DFT results

With r2SCAN, we obtain for the (114) surface of CrFe2Co4Pt9 (P4/mmm) (remark: on (114), O next to Cr, H to Co and Pt) a dissociative chemisorption energy of H<sub>2</sub>O with fragments on neighbouring sites at the r²SCAN level of -0.66 eV.